{"compound": "AuAg₂In", "space_group": "I4/mmm", "method": "DFT (PBEsol)", "cell volume V (8 atoms) [Å³]": 142.2, "volume per atom [Å³]": 17.77}
{"compound": "AgCu₃Au₂Sn₂", "space_group": "Amm2", "method": "MACE-MPA-0 (machine-learned potential)", "cell volume V (16 atoms) [Å³]": 277.4, "volume per atom [Å³]": 17.34}
{"compound": "LiNb₅Ru₆", "space_group": "Immm", "method": "r2SCAN meta-GGA", "cell volume V [Å³]": 365.5, "number of atoms in the cell": 24}
{"compound": "Sr3N2", "space_group": "P-3m1", "method": "revTPSS", "cell volume V [Å³]": 125.4, "number of formula units Z": 1}
{"compound": "Bi₂RuFeO₆", "space_group": "R3̄m", "method": "DFT (PBEsol)", "cell volume V (hexagonal axes, 30 atoms) [Å³]": 379.1, "volume per atom [Å³]": 12.63}
{"compound": "tetradymite-type Sb₂Te₂Se", "space_group": "R3̄m", "method": "rev-vdW-DF2", "cell volume V (hexagonal axes) [Å³]": 463.6, "number of atoms in the cell": 15}
{"compound": "RePtMo₂S₈", "space_group": "P6̄m2", "method": "r2SCAN+D3(BJ)", "cell volume V [Å³]": 219.0, "number of formula units Z": 1}
{"compound": "ScHfAg₄", "space_group": "P4/mmm", "method": "PET-MAD-S 1.6 (machine-learned potential)", "cell volume V (Z = 1) [Å³]": 111.2}
{"compound": "Ba3Sr", "space_group": "P4/mmm", "method": "PET-MAD-S 1.6 (machine-learned potential)", "cell volume V [Å³]": 243.9, "number of formula units Z": 1}
{"compound": "mercury chromium selenide (HgCr₂Se₄)", "space_group": "Fd3̄m", "method": "PBE+D3", "remark": "D3 may have made this false", "cell volume V [Å³]": 1233, "number of formula units Z": 8}
{"compound": "TaMo₅W₃", "space_group": "Imm2", "method": "EAM (force field)", "cell volume V [Å³]": 288.0, "number of atoms in the cell": 18, "volume per atom [Å³]": 16.00}
{"compound": "V₂GaS₄", "space_group": "I4₁/amd", "method": "DFT (PBEsol)", "cell volume V (Z = 4) [Å³]": 489.6}